Simulation summary

BaPbI, nanosheet / DFT (r2SCAN) / lattice parameter along the a axis: 4.973 Å / vertical distance between the top and bottom atoms: 9.175 Å
perovskite sodium magnesium hydride / DFT (r2SCAN) / lattice thermal conductivity along the most conductive direction at room temperature (BTE, r2SCAN): 6.33 W/m-K
K2BiRuO6 (space group Fm-3m) / r²SCAN+SOC / calculated band-gap energy: 0.00 eV
Hg$_{4}$BeSe$_{5}$ (space group I$\bar{4}$), Br substitutional on Se (Br$_\text{Se}$), Wyck. 2c, x/a = 0, y/b = 0.5, z/c = 0.25 / hybrid DFT (HSE06) / donor level (+/0) above E$_{v}$: 0.62 eV / donor level (+/0) below E$_{c}$: 0.00 eV
BaAl$_{2}$ (space group C2/m) / DFT (r2SCAN) / electric field gradient (EFG) V$_{zz}$ at barium nuclei: 9.33 ×10²¹ V/m² / EFG asymmetry (Ba): 0.07 / Ba quadrupolar coupling constant C$_{Q}$ (absolute value): 53.2 MHz / highest nuclear quadrupole resonance frequency of barium: 26.6 MHz
Ag$_{3}$AuSe$_{2}$ (space group I4$_{1}$32), Br substitutional on Se (Br$_\text{Se}$) / hybrid DFT (HSE06) / donor level (+/0) above E$_{v}$: 0.89 eV / donor level (+/0) below E$_{c}$: 0.00 eV
Cs$_{2}$NaTl$_{3}$Cl$_{6}$ (space group C2/m) / r²SCAN+rVV10 / splitting of the top two valence bands: 0.00 eV
SrLa$_{2}$O$_{4}$ (space group Cmcm) / DFT (r2SCAN) / electron effective mass m*: 0.89 m₀
AgCu2O4 (space group Imma) / PBEsol+DMFT / largest screened d-shell local moment in the paramagnetic phase: 0.284 μB / largest equal-time local magnetic moment of any d shell: 0.848 μB / ratio of the quasiparticle effective mass to the band mass: 1.784
Li3TaO4 (space group Pmn21) / DFT (r2SCAN) / effective mass of holes in the c direction: 4.4 m₀ / effective hole mass parallel to a: 7.1 m₀ / hole effective mass along b: 12 m₀
CrVO4-type thallium(III) phosphate (010) / r²SCAN+rVV10 / surface formation energy: 1.03 J/m²
ZnIrSbO6 (space group P42nm) / DFT (r2SCAN) / VB1–VB2 splitting in the spin channel of the VBM: 0.02 eV
Rb$_{4}$ZnCdGeSn (space group Cm), Cm configuration, 50% heteroatomic pairs / DFT (r2SCAN) / E$_{form}$: -0.22 eV/atom
PrMn$_{2}$SiGe (space group Cmcm) / DFT-PBEsol / atomic volume: 15.9 A^3/atom
Zr$_{9}$CoPd$_{8}$CuPb$_{9}$ (space group I$\bar{4}$m2) / DFT (r2SCAN) / ρ$_{calc}$: 10.09 g cm⁻³ / cohesive energy of the solid: 4.73 eV/atom / total DOS at the Fermi energy: 0.199 per eV per atom
Pt$_{2}$Al$_{3}$, slab cut parallel to the (11$\bar{2}$0) plane, ~8 Å thick, outermost Al replaced by Cu / DFT (r2SCAN) (remark: doubtful) / vacuum work function: 4.65 eV
LaFe$_{2}$Si$_{2}$ (space group I4/mmm) / DFT (r2SCAN) / Si 3p orbital occupancy per atom: 3.1 / occupied Si 3p band centre relative to E$_{F}$: -3.01 eV
Al27CuNi17 (space group R3m) / DFT (r2SCAN) / lattice parameter along the a axis: 12.04 Å / lattice parameter c: 14.59 Å
Ti$_{2}$IrPdCu$_{2}$Ga$_{2}$ (space group P$\bar{4}$m2) / DFT (r2SCAN) / N(E$_{F}$) including spin-orbit coupling: 0.52 per eV per atom
SrRhZnAl2 (space group I4mm) / optB88-vdW / atomic volume: 20.3 A^3/atom
InAl$_{5}$P$_{6}$ (space group R3), lattice parameters set to InGa$_{5}$P$_{6}$ values / DFT-PBEsol / frequency of the lowest Γ-point optical mode (negative values denote imaginary frequencies): 78.71 1/cm
Sc3RhPt2Ga3 (space group P-62m) / DFT (r2SCAN) / interband contribution to ε$_{2}$ at 3 eV: 15 / interband contribution to ε$_{2}$ at 5 eV: 8.8
RbKCdF4 (space group I4mm) / DFT (r2SCAN) / electron density-of-states effective mass: 0.54 m₀ / 300 K effective density of conduction-band states N$_{C}$: 9.9e+18 cm^-3 / energy separation between the two lowest conduction bands: 3.00 eV / m$_{h}$: 1.4 m₀ / valence band DOS mass: 3.2 m₀ / effective density of states at the valence band edge at room temperature: 1.5e+20 cm^-3
CsCaTiCl$_{6}$ (space group C2) / r²SCAN+U+rVV10 / atomic volume: 33.2 A^3/atom